First-principles data

Ca2AlRuO6 (C2/m); r²SCAN and HSE06; electronic permittivity: 5.16; ionic permittivity: 17.1; refractive index: 2.27; birefringence: 0.016; reflectance below the gap: 0.151; electronic polarisability: 14.9 Å³ per formula unit
α-Cr₂O₃; PBEsol+U; electronic permittivity: 6.67; ionic permittivity: 4.51; refractive index: 2.58; birefringence: 0.070; reflectance below the gap: 0.195; electronic polarisability: 7.53 Å³ per formula unit; vs experiment: electronic permittivity 6.5 (square of refractive index), refractive index 2.5 (at 671 nm)
trigonal LiMnVF₆ (lithium manganese vanadium fluoride) (P321, trigonal); PBEsol+U, on the structure from r²SCAN+U; electronic permittivity: 2.51
layered LiRhO2 (R-3m); r²SCAN; electronic permittivity: 6.35; ionic permittivity: 14.9; refractive index: 2.52; birefringence: 0.734; reflectance below the gap: 0.186; electronic polarisability: 5.75 Å³ per formula unit
triclinic CuV₃O₈ (copper vanadium oxide) (P1̄, triclinic); HSE06; electronic permittivity: 4.76; refractive index: 2.18; birefringence: 0.273; reflectance below the gap: 0.138; electronic polarisability: 20.0 Å³ per formula unit
rhombohedral SnNb₂O₆ (tin niobium oxide) (R3, rhombohedral); HSE06; electronic permittivity: 5.04; refractive index: 2.25; birefringence: 0.026; reflectance below the gap: 0.147; electronic polarisability: 17.2 Å³ per formula unit
rhombohedral BaZr₄(AsO₄)₆ (R3̄, rhombohedral); HSE06; electronic permittivity: 2.93; refractive index: 1.71; birefringence: 0.022; reflectance below the gap: 0.069; electronic polarisability: 53.1 Å³ per formula unit
monoclinic Ag₃Br₂Cl₃ (Cm, monoclinic); r²SCAN+rVV10 shifted to the HSE06 gap; electronic permittivity: 28.8; birefringence at long wavelengths: 5.765; birefringence at 589 nm: 1.369; onset of direct absorption at 1 per μm: 0.44 eV; theoretical onset above band gap: 0.05 eV
tetragonal Mg₂TeS (I4̄2d, tetragonal); r²SCAN and r²SCAN+rVV10; electronic permittivity: 4.52; ionic permittivity: 2.54; refractive index: 2.13; birefringence: 0.006; reflectance below the gap: 0.130; electronic polarisability: 14.1 Å³ per formula unit
monoclinic CaY₄S₇ (calcium yttrium sulfide) (Cm, monoclinic); r²SCAN; electronic permittivity: 6.02; ionic permittivity: 15.8; refractive index: 2.45; birefringence: 0.117; reflectance below the gap: 0.177; electronic polarisability: 41.6 Å³ per formula unit
monoclinic CaMoSbO₆ (C2/c, monoclinic); r²SCAN+U and HSE06; electronic permittivity: 4.03; ionic permittivity: 11.3; refractive index: 2.01; birefringence: 0.415; reflectance below the gap: 0.112; electronic polarisability: 14.4 Å³ per formula unit
PdCrSnO6 (P42nm); HSE06; electronic permittivity: 7.37; refractive index: 2.72; birefringence: 0.126; reflectance below the gap: 0.213; electronic polarisability: 15.6 Å³ per formula unit
orthorhombic Y₂MnGe₄O₁₂ (Cmme, orthorhombic); HSE06; electronic permittivity: 3.29; refractive index: 1.81; birefringence: 0.012; reflectance below the gap: 0.084; electronic polarisability: 25.4 Å³ per formula unit
Na4YSb3Se8 (R-3m); r²SCAN; electronic permittivity: 8.87; lowest optical vibration at Γ: -17 cm⁻¹; highest vibration at Γ, with the longitudinal shift: 215 cm⁻¹
monoclinic RbAu(SeO₄)₂ (C2/m, monoclinic); HSE06; electronic permittivity: 3.11; refractive index: 1.76; birefringence: 0.375; reflectance below the gap: 0.076; electronic polarisability: 18.7 Å³ per formula unit
tetragonal SnGeVO₆ (P4₂nm, tetragonal); r²SCAN+U and HSE06; electronic permittivity: 4.92; ionic permittivity: 22.9; refractive index: 2.22; birefringence: 0.111; reflectance below the gap: 0.143; electronic polarisability: 12.6 Å³ per formula unit